boron thiophosphate in I222, no. 23, As-on-S substitution by r²SCAN+rVV10 with HSE06 band edges -> zero phonon line (hole capture at charge -1) 2.14 eV, relaxation energy (hole capture at charge -1) 0.31 eV, mean phonon energy (hole capture at charge -1) 56 meV, classical barrier to nonradiative capture (hole capture at charge -1) 2.70 eV, emission peak if radiative (hole capture at charge -1) 1.83 eV, emission width at 300 K (hole capture at charge -1) 0.35 eV